Simulation summary

1. Li7Cs2Sb3 (No. 160): r²SCAN+rVV10 calculated min. direct gap 0.42 eV